formula	space group	system	method	remark	result	experiment
La3Pt2In3	P-62m	-	r2SCAN+SOC	-	density of states within about 0.2 eV of the Fermi energy 0.657 states/eV per atom	-
beta-disilver telluride	P21/c	-	HSE06+D3	-	theoretical Eg 0.00 eV	band gap = 0.1 eV (α, monoclinic)
tetragonal Cu5SiSb	P4/mmm	-	DFT-r2SCAN	-	hyperbolic bandwidth 0.00 eV; mean imaginary part of the interband dielectric function from 800 to 2500 nm 14	-
NbPtNi4	F-43m	-	DFT-r2SCAN	-	theoretical Eg 0.00 eV	-
Ca2MgIr3Si4	P-4m2	-	DFT-r2SCAN	-	average volume per atom 17.4 Å³ per atom	-
tetragonal Co6Ni4Pd3Cu11	I4/mmm	-	DFT-r2SCAN	-	theoretical Eg 0.00 eV	-
cubic Ba2SmNbO6 (barium samarium niobate)	Fm-3m	(111) facet, outermost layer half a plane of Sm, subsurface Ba, from the bulk band edges	DFT-HSE06	4f levels left out	conduction band minimum below the vacuum level -0.72 eV	-
tetragonal Mg30FeNbO32	P4/mmm	-	r2SCAN+U	-	average volume per atom 9.4 Å³ per atom	-